DFT results

tetragonal B2 Ca1 Co2 (I4/mmm, no. 139)
functional: DFT-r2SCAN
Co quadrupolar coupling constant C_Q (absolute value): 25.7 MHz
highest NQR transition frequency for Co: 5.51 MHz
B-site V_zz: 1.22 ×10²¹ V/m²
EFG asymmetry (B): 0.00
B quadrupolar coupling constant C_Q (absolute value): 1.20 MHz
highest NQR transition frequency for B: 0.599 MHz

trigonal Ba1 Cl6 Hg1 Pb1 (P-31c, no. 163)
functional: r2SCAN+rVV10
Ba-site V_zz: 1.38 ×10²¹ V/m²
EFG asymmetry (Ba): 0.00
Ba quadrupolar coupling constant C_Q (absolute value): 7.87 MHz
highest NQR transition frequency for Ba: 3.93 MHz
Pb-site V_zz: 4.40 ×10²¹ V/m²
EFG asymmetry (Pb): 0.00

tetragonal Co3 Mo1 Pt3 Ti1 (P-4m2, no. 115)
functional: PBEsol+DMFT
largest persistent d-electron local moment in the paramagnet: 0.978 μB
largest unscreened (instantaneous) d-shell local moment: 1.789 μB
QP mass enhancement: 1.927

orthorhombic Ga1 Mn1 O5 Y1 (Pbam, no. 55)
functional: r2SCAN+U
valence-band effective DOS at 300 K: 3.1e+20 cm⁻³
VB1–VB2 splitting in the spin channel of the VBM: 0.00 eV
absolute VBM↑–VBM↓ separation: 0.06 eV

tetragonal Pt6 Sc1 U1 (P4/mmm, no. 123)
functional: DFT-r2SCAN
Sc-site V_zz: -0.11 ×10²¹ V/m²
Sc quadrupolar coupling constant C_Q (absolute value): 0.597 MHz
highest NQR transition frequency for Sc: 0.125 MHz

Na3MnIn3Cl8 (R-3m)
functional: DFT-HSE06
calculated minimum direct band gap: 3.08 eV

monoclinic Fe3 Nb1 O6 (Cc, no. 9)
functional: DFT-r2SCAN
maximum atomic magnetic moment μ_max: 3.58 μB
J_s: 0.00 T
energetic preference for ferromagnetism over the lowest-lying alternative ordering: -34 meV per magnetic atom

triclinic Bi1 Mn1 O5 V1 (P-1, no. 2)
functional: r2SCAN+U shifted to the HSE06 gap
calculated E_onset − E_g: 0.02 eV
optical absorption edge at 10 μm⁻¹ (direct transitions only): 2.54 eV
direct-transition absorption coefficient α(589 nm): 0.00 per μm
η_max of an ideal 0.5 μm thick solar cell (direct transitions only): 16.2 %

hexagonal Ba1 Ni3 S3 (P6₃/m, no. 176)
functional: DFT-r2SCAN
ΔE_f: -0.9 eV/atom

monoclinic Au5 Cr1 (C2/m, no. 12)
functional: DFT-r2SCAN
bulk elastic modulus: 145 GPa

monoclinic Au2 Ni6 Pb11 Sn1 (Pm, no. 6)
functional: PET-OMat-S (machine-learned potential)
ΔE_f: 0.0 eV/atom

tetragonal Hf1 N6 Ti5 (P4/mmm, no. 123), substitutional O on the N site (site 3 of 4), 1 out of 24
functional: DFT-r2SCAN
substitution energy E_sub: -1.7 eV